Computed values

At the PBEsol level, Cd2MgN2 (space group I4/mmm) shows a unit cell volume of 149.9 Å³ and a number of formula units Z of 2. At the r2SCAN level, HfTi3Mn4 intermetallic (space group P4/mmm, #123) shows a unit cell volume of 124.4 Å³ and a number of formula units Z of 1. At the PBE level, bunsenite (NiO) shows a unit cell volume of 74.77 Å³ and a number of atoms in the cell of 8. At the HSE06 level, strontium zinc oxide (Sr2ZnO3) (space group C2/c, #15) shows a unit cell volume (Z = 8) of 730.1 Å³.